Simulation summary

YNbO4 (#141) by PBEsol -> conventional cell volume (24 atoms) 344.9 Å³
Co3Ga2Zn2 (#166) by r2SCAN -> volume of the unit cell (hexagonal axes) 267.3 Å³, number of formula units Z 3, volume per atom 12.73 Å³
Y5Ga4 (#12) by r2SCAN -> unit-cell volume 446.0 Å³, number of formula units Z 2
Cu2ZnTiS4 (#121) by PBEsol -> unit cell volume (Z = 2) 293.6 Å³, volume per atom 18.35 Å³
InTe (#194) by SevenNet-0+D3(BJ) (machine-learned potential) -> unit cell volume 284.7 Å³, number of atoms in the cell 8
Rb2PdOSe (#44) by r2SCAN -> volume of the unit cell (Z = 2) 240.5 Å³
Cd2SnSiAs4 (#121) by SG4 -> unit cell volume 411.0 Å³, number of formula units Z 2, volume per atom 25.69 Å³
Ba3Pd2Au3 (Cmcm) by PBEsol -> unit cell volume 886.4 Å³, number of formula units Z 4
InGaSb2 (#123) by PBEsol -> cell volume V 101.9 Å³, number of atoms in the cell 4
CeOS (#156) by PBE+D3(BJ) -> volume of the conventional unit cell 174.5 Å³, number of atoms in the cell 9
ZnBeS2 (#33) by PBE -> unit cell volume (Z = 4) 273.6 Å³
Mo2SSeTe2 (#6) by r2SCAN+rVV10 -> unit cell volume 137.1 Å³, number of formula units Z 1
CsCO2N4 (P-1) by r2SCAN -> unit cell volume (Z = 2) 245.0 Å³
beta-Lu2Si2O7 by HSE06 -> unit cell volume (Z = 2) 277.6 Å³, volume per atom 12.62 Å³
Y2Pd4Ga5 (#69) by r2SCAN -> cell volume 795.1 Å³, number of atoms in the cell 44
rutile-type SiO2 by RPBE -> volume of the conventional unit cell 49.20 Å³, number of formula units Z 2, volume per atom 8.199 Å³